K₂GeH₃ (space group P3m1)
functional: r2SCAN
optical transmission window width above the lowest-energy plasmon: 1.63 eV
photon-energy span of the hyperbolic band: 1.00 eV
metric chroma (C*): 27
L* colour parameter: 39
redness (a*): 7
colour coordinate b*: 26

Sr₂NbO₄ (space group I4/mmm)
functional: r²SCAN+rVV10
optical transmission window width above the lowest-energy plasmon: 2.61 eV
photon-energy span of the hyperbolic band: 0.55 eV
metric chroma (C*): 5
L* colour parameter: 31
redness (a*): -3
colour coordinate b*: -4

BaLaAg₂O₄ (space group P4/mmm)
functional: r2SCAN
optical transmission window width above the lowest-energy plasmon: 0.54 eV
photon-energy span of the hyperbolic band: 1.49 eV
metric chroma (C*): 14
L* colour parameter: 38
redness (a*): -3
colour coordinate b*: -14